Simulation summary

1. Pb2U [Cmmm, #65]: PET-OMat-S (machine-learned potential) volume of the conventional unit cell 338.8 Å³, number of formula units Z 4
2. NiPZr4 [P4/mcc, #124]: GGA-PBEsol conventional cell volume (12 atoms) 215.2 Å³, volume per atom 17.94 Å³
3. Pb2SnSeTe2 [Imm2]: r2SCAN+rVV10 volume of the unit cell (Z = 2) 379.5 Å³, volume per atom 31.62 Å³
4. AlCo2Ta [P4/mmm, #123]: EAM (force field) (remark: doubtful: it relaxed to a cell whose proportions differ from the given one's by over 8%) cell volume V (Z = 1) 56.22 Å³
5. Br2Ca3ClP [P4/mmm, #123]: r²SCAN volume of the conventional unit cell 196.4 Å³, number of formula units Z 1
6. CaMgO6Ti2 [R3, #146]: r²SCAN unit cell volume (hexagonal axes) 327.3 Å³, number of atoms in the cell 30, volume per atom 10.91 Å³
7. LuAlO3 [R-3]: GGA-PBEsol unit cell volume (hexagonal axes) 2678 Å³, number of atoms in the cell 240
8. AlCuMg [Fmmm, #69]: r²SCAN unit-cell volume 376.8 Å³, number of formula units Z 8
9. S3Sc2Y [P-3m1, #164]: GGA-PBEsol unit cell volume (Z = 1) 109.0 Å³, volume per atom 18.16 Å³
10. Li3N [P63/mmc]: HSE06+D3 volume of the conventional unit cell 60.40 Å³, number of formula units Z 2, volume per atom 7.550 Å³
11. F3Mo7Rb3S14 [P-1, #2]: r²SCAN conventional cell volume (Z = 2) 1178 Å³, volume per atom 21.82 Å³
12. PtSi3 [R-3m, #166]: r²SCAN volume of the unit cell (hexagonal axes) 862.1 Å³, number of formula units Z 12, volume per atom 17.96 Å³